Crystal	Space group	Functional	Cell volume [Å³]	Number of formula units Z	Volume per atom [Å³]
InSb2O4Cl	P4/mmm	GGA-PBEsol	118.4	1	14.80